Ca2PdIn3 in P63/mmc, No. 194
functional: DFT (r2SCAN)
worst-axis resistivity scaling figure of merit ρ0 × λ: 20.9 ×10⁻¹⁶ Ω m²

Zr3Si in Pnma, No. 62
functional: DFT (r2SCAN)
L*: 78
CIE a*: 0.00
color parameter b*: 3
chroma (C*ab): 3

Rb2MnFeC6N6 in Fm-3m, No. 225
functional: r2SCAN-L
net magnetic moment μ: 0.06 μB/atom

FrRb2PtO4 in Immm, No. 71
functional: r2SCAN+SOC
magnetocrystalline anisotropy constant: 14.5 MJ/m³
E_MCA: 16 meV per magnetic atom

Hg3HfS2Cl6 in P21/c, Br substituting for Cl (site 2 of 3), 1 in 24
functional: DFT (r2SCAN)
calculated width of the largest electronic gap close to EF: 3.266 eV
calculated energy gap between occupied and unoccupied states: 3.266 eV

(001)-oriented Cu3GaAl2Se6 surface in C2, No. 5, top layer CuAlSe2, then CuGaSe2, CuAlSe2 and CuAlSe2, from the bulk band edges
functional: hybrid DFT (HSE06)
surface electron affinity (EA): 3.95 eV

(051)-oriented Re8OsIr surface in Amm2, No. 38
functional: DFT (r2SCAN)
surface energy σ: 3.20 J m-2

zeolite SSZ-24 (silicon(IV) oxide) in P6/mcc, No. 192
functional: hybrid DFT (HSE06)
calculated electronic band gap: 7.40 eV
measured: SiO2 (quartz, P3121): band gap 9.0 eV (approximate)

SrNi3Zn2 in P6/mmm, No. 191
functional: DFT (r2SCAN)
Ni 3d PDOS per atom integrated over occupied states: 9.1
barycentre of the filled part of the Ni 3d band referenced to the Fermi energy: -1.50 eV
Zn 3d PDOS per atom integrated over occupied states: 10
barycentre of the filled part of the Zn 3d band referenced to the Fermi energy: -7.34 eV

Ba4PdAs2 in Cc, No. 9
functional: r2SCAN+rVV10
r2SCAN-BTE κl ∥ a at 300 K: 0.83 W/mK
κ_lat,b (300 K, BTE, r2SCAN): 0.86 W/mK
c-axis phonon thermal conductivity κph at T = 300 K (Boltzmann transport equation, r²SCAN meta-GGA): 0.89 W/mK
MFP below which phonons contribute 50% of κ_lat at 300 K (r²SCAN, BTE): 19.0 nm
average lattice thermal conductivity κL at 300 K without isotope scattering (Boltzmann transport equation, r2SCAN): 0.87 W/mK
4-phonon to total scattering rate ratio for heat-carrying modes (phonon BTE, r2SCAN, 300 K): 7.5 %

K5AuAs2 in P63/mmc, No. 194
functional: r2SCAN+SOC
remark: The undoped crystal's own electrons and holes change the coefficient by 10 μV/K or more up to 10¹⁸ per cm³ at 600 K and up to 10¹⁹ at 900 K, and the second set's often at heavier doping and lower temperature too. Those values, of which some even have their sign reversed, hang on the gap, and on giving electrons and holes the same relaxation time. r2SCAN usually makes a gap too narrow. HSE06 gives these bands a gap of 1.00 eV
Seebeck coefficient S of the undoped material at 600 K: -537 uV/K
Seebeck coefficient S of the undoped material at 900 K: -378 uV/K

CuSbF6 in Fm-3m, Bi substituting for Sb, 1 in 4
functional: hybrid DFT (HSE06)
average DOS within approximately ±0.4 eV of the Fermi level: 0.112 states/eV per atom
spin polarisation of the electronic states near the Fermi level: -99.78 %
net spin magnetisation per cell: 2 μ_B
largest local magnetic moment (spin contribution): 0.640 μ_B

NbSn in Cmcm
functional: DFT (r2SCAN)
⟨V_Bader⟩(Nb): 17.6 Å3
⟨V_Bader⟩(Sn): 23.6 Å3

Na3Ba(O2)4 in I4/mmm, No. 139
functional: hybrid DFT (HSE06)
calculated energy gap for one spin direction: 4.64 eV

BiRhO4 in I41md
functional: hybrid DFT (HSE06)
calculated direct band gap: 0.48 eV

(001)-oriented Tm2Pt surface in Pnma, No. 62, top layer Tm, then Pt
functional: DFT (r2SCAN)
surface energy σ: 1.13 J m-2

NbVW6 in P4/mmm
functional: DFT (r2SCAN)
absorption cross section per unit volume of a small sphere in water from 400 to 700 nm: 11 μm²/μm³
absorption cross section per unit volume of a small sphere in water from 700 to 1350 nm: 4.3 μm²/μm³

Ba2ScO3F in I4mm, No. 107, N(O) center, on the 2a site, fractional coordinates 0, 0, 0.48
functional: hybrid DFT (HSE06)
donor level (+/0) above Ev: 1.29 eV
donor ionization energy (+/0): 3.75 eV
acceptor ionization energy (0/-): 2.35 eV
acceptor level (0/-) below Ec: 2.69 eV

MgRh3B in Imm2, No. 44
functional: DFT (r2SCAN)
reflectivity at 450 nm: 61 %
reflectivity at 550 nm: 64 %
reflectivity at 633 nm: 63 %
reflectivity at 650 nm: 64 %

calcium dioxide in Cmcm, No. 63, -3% (001) biaxial strain
functional: hybrid DFT (HSE06)
longest Ca–X distance (X = first-shell neighbor): 2.445 Å
strain perpendicular to the (001) plane: 1.453 %

CrSbF4 in Pmn21, No. 31
functional: hybrid DFT (HSE06)
calculated direct band gap: 2.17 eV
calculated band gap including spin-orbit coupling: 1.65 eV

RbNpTiO5 in C2/c, No. 15
functional: r2SCAN+U
atomic volume: 17.0 Å^3/atom

Nb3Ru in Pm-3n, No. 223, C(i)^{0} center, 32-site supercell
functional: AM05
average DOS within approximately ±0.4 eV of the Fermi level: 0.760 states/eV per atom

L12-ordered Fe3Pt
functional: HSEsol
lattice parameter along the a axis: 3.740 Å
measured: a = 3.76 Å (cP4)